Calculated properties

| formula | symmetry | theory | remark | result |
|---|---|---|---|---|
| Mn10Cr2Y | Cmcm | r²SCAN | - | conventional cell volume (52 atoms) 839.3 Å³ |
| AgPt | P63/mmc | revTPSS | - | conventional cell volume 62.54 Å³; number of formula units Z 2 |
| body-centered cubic Rb | - | SevenNet-0 (machine-learned potential) | doubtful: the cell may not be fully relaxed | conventional cell volume (2 atoms) 207.6 Å³ |
| Mn4AgSe8 | F-43m | r²SCAN | - | conventional cell volume 1165 Å³; number of formula units Z 4; volume per atom 22.41 Å³ |
| RhTe2 | Pa-3 | r²SCAN | - | conventional cell volume (12 atoms) 274.6 Å³ |
| Rb3AgSn4 | Pmmn | GGA-PBE | - | conventional cell volume (Z = 2) 661.8 Å³ |
| TlSe-type InKS2 | - | r²SCAN | - | conventional cell volume 410.0 Å³; number of atoms in the cell 16 |
| IrSrSi | P4/nmm | GGA-PBEsol | - | conventional cell volume 138.6 Å³; number of formula units Z 2; volume per atom 23.10 Å³ |
| cubic TaPb2ScO6 | - | GGA-PBEsol | - | conventional cell volume 533.3 Å³; number of atoms in the cell 40 |
| Ru4Nb4C3N | I4mm | GAM | - | conventional cell volume (24 atoms) 291.1 Å³ |
| Sn2Cd2LiCs3 | C2/m | r²SCAN | - | conventional cell volume 675.7 Å³; number of formula units Z 2 |
| ThBi24Pb3Te12Se12S4 | Cm | r2SCAN+rVV10 | - | conventional cell volume 3565 Å³; number of atoms in the cell 112 |
| ZrBeN2 | I-42d | r²SCAN | - | conventional cell volume (16 atoms) 161.1 Å³; volume per atom 10.07 Å³ |
| In3ScLi4Te8 | C2/m | GGA-PBEsol | - | conventional cell volume 834.0 Å³; number of formula units Z 2; volume per atom 26.06 Å³ |
| In3AsSe3 | R3m | r2SCAN+rVV10 | - | conventional cell volume (hexagonal axes) 598.5 Å³; number of atoms in the cell 21 |
| ZnMn3La2Si4 | P-4m2 | GGA-PBEsol | - | conventional cell volume (10 atoms) 169.4 Å³; volume per atom 16.94 Å³ |
| Pd2Mo2VTi | Imma | GGA-PBEsol | - | conventional cell volume (Z = 4) 353.1 Å³ |
| C6H6N4S4 | C2/c | r2SCAN+rVV10 | - | conventional cell volume (80 atoms) 988.8 Å³; volume per atom 12.36 Å³ |
| AlGa2In5N8 | P3m1 | MACE-MPA-0 (machine-learned potential) | - | conventional cell volume 229.0 Å³; number of formula units Z 1 |
| Pb2STe | Pm | GGA-PBEsol | - | conventional cell volume 123.5 Å³; number of formula units Z 1 |
| YScSi2 | Amm2 | r2SCAN+SOC | - | conventional cell volume (Z = 2) 159.9 Å³ |
| Al2Mo3TaTi4 | P4mm | r²SCAN | - | conventional cell volume 161.8 Å³; number of atoms in the cell 10 |
| InGaS2 | R3m | PET-OMat-S+D3(BJ) (machine-learned potential) | - | conventional cell volume (hexagonal axes) 284.1 Å³; number of atoms in the cell 12 |
| AlRuBi2O6 | R-3 | PET-OMat-S (machine-learned potential) | - | conventional cell volume (hexagonal axes, Z = 3) 357.8 Å³ |
| Y2S2Te | Immm | HSE | - | conventional cell volume (10 atoms) 301.9 Å³; volume per atom 30.19 Å³ |
| Cs2H2SSe | P-1 | r2SCAN+D4 | - | conventional cell volume 385.5 Å³; number of formula units Z 2 |
| Sc2SbTe | P4/mmm | GGA-PBEsol | - | conventional cell volume 97.78 Å³; number of formula units Z 1 |
| ZnHgLi2 | Fm-3m | r2SCAN+rVV10 | - | conventional cell volume 249.6 Å³; number of atoms in the cell 16 |
| Zn4Be2S2TeSe3 | C2 | r²SCAN | - | conventional cell volume (24 atoms) 494.9 Å³ |
| AlIrLu | P-62m | PET-OMAD-S (machine-learned potential) | - | conventional cell volume (9 atoms) 161.2 Å³ |
| RuS2 | P-3m1 | r2SCAN+D3(BJ) | - | conventional cell volume (Z = 1) 49.82 Å³; volume per atom 16.61 Å³ |
| Zr3GeSi | Cmmm | N12 | - | conventional cell volume (Z = 4) 369.6 Å³ |